Compound, Symmetry, Theory, Result
cubic Yb, Fm-3m, r2SCAN, electronic density of states N(EF) with SO coupling 1.82 per eV per atom
tetragonal Pt2PdNi6, P42/mnm, r2SCAN, electronic density of states N(EF) with SO coupling 1.01 per eV per atom
rhombohedral AlAuSr2, R3m, r2SCAN+rVV10, electronic density of states N(EF) with SO coupling 0.61 per eV per atom
WAs2, Cmc21, r2SCAN, electronic density of states N(EF) with SO coupling 0.18 per eV per atom
orthorhombic Zn5Pt4Ca2, Fmmm, r2SCAN, electronic density of states N(EF) with SO coupling 0.23 per eV per atom; binding energy per atom relative to free atoms (SOC included) 3.58 eV/atom
orthorhombic Ti3CTe, Cmcm, r2SCAN, electronic density of states N(EF) with SO coupling 0.57 per eV per atom
monoclinic AuSbO3, C2/m, r2SCAN, electronic density of states N(EF) with SO coupling 0.04 per eV per atom
monoclinic Sn5Ga2Ba5, C2/m, r2SCAN, electronic density of states N(EF) with SO coupling 0.37 per eV per atom
hexagonal Ir3Nb2Zr3, P63/mcm, r2SCAN, electronic density of states N(EF) with SO coupling 0.83 per eV per atom; binding energy per atom relative to free atoms (SOC included) 6.85 eV/atom
orthorhombic ZnAuAg6, Amm2, r2SCAN, electronic density of states N(EF) with SO coupling 0.28 per eV per atom
tetragonal SnInMg4, P4/mmm, r2SCAN, electronic density of states N(EF) with SO coupling 0.27 per eV per atom
orthorhombic Al2AuMg8, Immm, r2SCAN, electronic density of states N(EF) with SO coupling 0.32 per eV per atom